Computed values

Bi4Se2S in R-3m by GFN1-xTB (tight binding) => softest optical mode frequency at q = 0 (negative if unstable) 27.85 cm⁻¹
NdSBr in P21/c, at 600 K by r2SCAN+rVV10 => phononic part of the thermal conductivity for heat flow along the crystallographic a axis 0.81 W m⁻¹ K⁻¹, lattice thermal conductivity along [010] 1.3 W m⁻¹ K⁻¹, lattice thermal conductivity along the c axis 1.2 W m⁻¹ K⁻¹
CaEuCu2Sb2 in P-3m1, no. 164 by r2SCAN => principal component of the electric field gradient at the antimony site -6.46 ×10²¹ V/m², EFG asymmetry parameter η at the Sb site 0.00, abs(C_Q) for Sb 84.8 MHz, maximum antimony nuclear quadrupole resonance (NQR) frequency 25.4 MHz
MnCu2Al3 in P4/mmm by r2SCAN (remark: metallic, and in good metals electrons carry most of the heat) => bulk modulus divided by modulus of rigidity 2.00, longitudinal elastic wave velocity (v_l) 6.19 km/s, shear sound velocity 3.39 km/s, average sound velocity 3.78 km/s, T_D 477 K, amorphous limit of the lattice thermal conductivity 1.3 W m⁻¹ K⁻¹
LiB2PO6 in C2/c, no. 15 by r2SCAN => convex hull distance ΔE_hull 45 meV per atom, cohesive energy 5.93 eV/atom, theoretical density 2.94 g/cc
YAgGe2S6 in C2/c, no. 15 by r2SCAN => ΔH_f -0.82 eV/atom
HfTa4W in C2/m by r2SCAN => real permittivity ε′ at 633 nm -4.5, imaginary relative permittivity (2nk) at 633 nm 14
CsAu(N3)4 in C2/c by r2SCAN => density of states effective mass for electrons 5.4 m₀, effective density of states in the conduction band at 300 K 3.2e+20 cm^-3, splitting between the lowest and second-lowest conduction bands 0.00 eV, m_h 14 m₀, density-of-states mass m_d* for holes 12 m₀, 300 K effective density of valence-band states N_V 1.1e+21 cm^-3